Computed values

1. Li3GdCl6 [C2/m]: r²SCAN+rVV10 (remark: the magnetic order is undecided) net magnetic moment 7.0 μB per formula unit